DFT results

1. AgZnFeF6 (space group No. 163): r2SCAN+U phonon entropy S_ph(50 K) 30.6 J/(mol K), phonon entropy S_ph(100 K) 83.7 J/(mol K), phonon entropy S_ph(200 K) 179.1 J/(mol K), phonon entropy S_ph(298 K) 252.0 J/(mol K), phonon entropy S_ph(600 K) 396.9 J/(mol K), phonon entropy S_ph(1000 K) 508.5 J/(mol K)
2. Mo3Se4 (space group R-3): r2SCAN phonon entropy S_ph(50 K) 26.6 J/(mol K), phonon entropy S_ph(100 K) 80.5 J/(mol K), phonon entropy S_ph(200 K) 172.9 J/(mol K), phonon entropy S_ph(298 K) 236.6 J/(mol K), phonon entropy S_ph(600 K) 354.9 J/(mol K), phonon entropy S_ph(1000 K) 443.1 J/(mol K)
3. kappa-Ga2O3 (space group Pna21): r2SCAN phonon entropy S_ph(50 K) 4.0 J/(mol K), phonon entropy S_ph(100 K) 18.5 J/(mol K), phonon entropy S_ph(200 K) 54.5 J/(mol K), phonon entropy S_ph(298 K) 87.0 J/(mol K), phonon entropy S_ph(600 K) 160.5 J/(mol K), phonon entropy S_ph(1000 K) 220.5 J/(mol K) [measured: Ga2O3 (β, monoclinic, C2/m): standard entropy 85 J/(mol K)]
4. Pt2SnO6 (space group No. 12): r2SCAN+rVV10 phonon entropy S_ph(50 K) 13.5 J/(mol K), phonon entropy S_ph(100 K) 38.7 J/(mol K), phonon entropy S_ph(200 K) 95.4 J/(mol K), phonon entropy S_ph(298 K) 150.3 J/(mol K), phonon entropy S_ph(600 K) 279.9 J/(mol K), phonon entropy S_ph(1000 K) 387.9 J/(mol K)
5. Mn23C6 (space group No. 225): r2SCAN phonon entropy S_ph(50 K) 23 J/(mol K), phonon entropy S_ph(100 K) 139 J/(mol K), phonon entropy S_ph(200 K) 423 J/(mol K), phonon entropy S_ph(298 K) 652 J/(mol K), phonon entropy S_ph(600 K) 1116 J/(mol K), phonon entropy S_ph(1000 K) 1476 J/(mol K)
6. Ba5Bi2O2 (space group No. 123): r2SCAN+rVV10 phonon entropy S_ph(50 K) 92.7 J/(mol K), phonon entropy S_ph(100 K) 198.9 J/(mol K), phonon entropy S_ph(200 K) 334.8 J/(mol K), phonon entropy S_ph(298 K) 419.4 J/(mol K), phonon entropy S_ph(600 K) 573.3 J/(mol K), phonon entropy S_ph(1000 K) 687.6 J/(mol K)
7. BaLu2Te4 (space group No. 62): r2SCAN+rVV10 phonon entropy S_ph(50 K) 59.5 J/(mol K), phonon entropy S_ph(100 K) 146.3 J/(mol K), phonon entropy S_ph(200 K) 256.9 J/(mol K), phonon entropy S_ph(298 K) 324.8 J/(mol K), phonon entropy S_ph(600 K) 445.2 J/(mol K), phonon entropy S_ph(1000 K) 534.1 J/(mol K)
8. LiZrNiGa (space group No. 216): r2SCAN phonon entropy S_ph(50 K) 5.6 J/(mol K), phonon entropy S_ph(100 K) 28.0 J/(mol K), phonon entropy S_ph(200 K) 72.0 J/(mol K), phonon entropy S_ph(298 K) 105.2 J/(mol K), phonon entropy S_ph(600 K) 170.4 J/(mol K), phonon entropy S_ph(1000 K) 220.4 J/(mol K)
9. Sr3MnN3 (space group No. 63): r2SCAN phonon entropy S_ph(50 K) 15.4 J/(mol K), phonon entropy S_ph(100 K) 56.0 J/(mol K), phonon entropy S_ph(200 K) 128.8 J/(mol K), phonon entropy S_ph(298 K) 184.1 J/(mol K), phonon entropy S_ph(600 K) 294.7 J/(mol K), phonon entropy S_ph(1000 K) 380.8 J/(mol K)
10. Mg2ScNbO6 (space group No. 146): r2SCAN phonon entropy S_ph(50 K) 4 J/(mol K), phonon entropy S_ph(100 K) 26 J/(mol K), phonon entropy S_ph(200 K) 93 J/(mol K), phonon entropy S_ph(298 K) 159 J/(mol K), phonon entropy S_ph(600 K) 307 J/(mol K), phonon entropy S_ph(1000 K) 429 J/(mol K)
11. CrAu4 (space group No. 87): r2SCAN phonon entropy S_ph(50 K) 40.5 J/(mol K), phonon entropy S_ph(100 K) 99.5 J/(mol K), phonon entropy S_ph(200 K) 177.0 J/(mol K), phonon entropy S_ph(298 K) 225.0 J/(mol K), phonon entropy S_ph(600 K) 311.0 J/(mol K), phonon entropy S_ph(1000 K) 374.5 J/(mol K)
12. vacancy-ordered double perovskite Cs2PtI6: r2SCAN+rVV10 phonon entropy S_ph(50 K) 125.1 J/(mol K), phonon entropy S_ph(100 K) 247.5 J/(mol K), phonon entropy S_ph(200 K) 392.4 J/(mol K), phonon entropy S_ph(298 K) 479.7 J/(mol K), phonon entropy S_ph(600 K) 635.4 J/(mol K), phonon entropy S_ph(1000 K) 749.7 J/(mol K)